DFT results

formula	symmetry	system	theory	result	expt.
Mn2K2RbF7	I4/mmm	-	r²SCAN+U	rubidium phonon band centre 89 cm⁻¹; potassium phonon band centre 116 cm⁻¹; manganese phonon band centre 215 cm⁻¹; fluorine phonon band centre 220 cm⁻¹	-
Pt2Ca2Sr	P4/mbm	-	r2SCAN	average Bader charge of Sr 0.93 e; average Bader charge of Ca 1.33 e; average Bader charge of Pt -1.80 e	-
LiInSe2	Pna21	-	HSE06	computed energy band gap 2.66 eV	band gap 2.86 eV (orthorhombic, direct)
MoTiSb3	P-4c2	-	Meep, on r²SCAN	dense-line contrast of the mask 91.2 %; best focus (BF) difference between two pitches on the photomask 11.5 nm	-
GdSiO	R-3m	-	MACE-MPA-0 (machine-learned potential)	formation energy from the elements -2.21 eV/atom	-
Zn3Be2S3Se2	R3m	-	r2SCAN	formation energy from the elements -0.95 eV/atom	-
tetragonal CuGaS2(110) with a cubic MnS(100) overlayer	-	-	r²SCAN+rVV10	work of separation (WoS) 0.690 J m-2; minimum distance across the interface d_min 2.39 Å; interface dipole -1.11 eV	-
As2Se3	P-1	-	r²SCAN+rVV10	second-order elastic constant C11 45.4 GPa; second-order elastic constant C12 18.2 GPa; second-order elastic constant C13 3.4 GPa; second-order elastic constant C22 25.6 GPa; second-order elastic constant C23 6.0 GPa; second-order elastic constant C33 28.5 GPa	-
Pt3MnY2Si4	P-4m2	-	r2SCAN	bulk elastic modulus 147 GPa	-
CSi3	Pmmn	-	r2SCAN	DOS near EF (about ±0.2 eV) 0.051 states/eV per atom	-
ScPt2Cd	P4/mmm	on the lattice of ScPt2Zn	PBEsol	bulk elastic modulus 239 GPa	-
Al2Co15Pr2	R-3m	-	r2SCAN	formation energy from the elements -0.07 eV/atom	-
Ga2MnSc6	P-62m	-	r2SCAN	formation energy from the elements -0.35 eV/atom	-
C18H12N4	P-1	-	r²SCAN+rVV10	electron band mass 2.10 mₑ	-
Gd10S19	P42/n	-	r2SCAN	effective mass of holes in the a–b plane 1.2 mₑ	-
Co3Tl2F8	C2/m	-	r²SCAN+U+rVV10	mean atomic volume 16.1 Å3/atom	-
DyBa2SbO6	Fm-3m	-	r2SCAN	main component Vzz of the EFG tensor at Ba 0.00 ×10²¹ V/m²; main component Vzz of the EFG tensor at Dy 0.00 ×10²¹ V/m²; main component Vzz of the EFG tensor at Sb 0.00 ×10²¹ V/m²; main component Vzz of the EFG tensor at O 6.46 ×10²¹ V/m²; EFG asymmetry parameter η at the O site 0.00; size of the O NMR quadrupolar coupling CQ 4.00 MHz	-
Na2SO4·8H2O	P-1	-	r²SCAN+rVV10	E above hull 0.0 meV atom⁻¹; energy of cohesion 3.76 eV/atom; D_calc 1.85 g/cm3	-
V3Mo3Si2	Pmm2	-	r2SCAN	absorption cross section per unit volume of a small sphere in water from 400 to 700 nm 8.6 μm²/μm³; absorption cross section per unit volume of a small sphere in water from 700 to 1350 nm 3.1 μm²/μm³	-
In2Pd	I4/mcm	-	r2SCAN	DOS at EF 0.38 per eV per atom	-
CsRb3Se2	Pmc21	at 300 K	r²SCAN+rVV10	a-axis phonon thermal conductivity κph 0.45 W m-1 K-1; κ_lat (b axis) 0.54 W m-1 K-1; lattice thermal conductivity along the c axis 0.44 W m-1 K-1	-
TaSn2/4H-SiC(000-1) metal-semiconductor junction	-	-	r2SCAN	interfacial energy σ 1.88 J m-2	-
Sr2B5O9(OH)·H2O	P1	H interstitial	DD-RSH-CAM	(+1/-1) transition level above the valence band 6.03 eV; (+1/-1) transition level below the conduction band 3.51 eV	-
C6H3F5O3Se	P-1	-	r²SCAN+D3(BJ)	mean atomic volume 11.2 Å3/atom	-